{"formula": "Fe3Ge", "sg": "Pm-3m", "case": "+1% uniaxial strain along [001]", "xc": "PBEsol", "orbital moment m_orb of the most strongly magnetic element [Bohr magnetons]": 0.056, "strain-induced change in total energy [meV atom⁻¹]": 0.330, "uniaxial stress (+ tensile, − compressive) [GPa]": 1.021}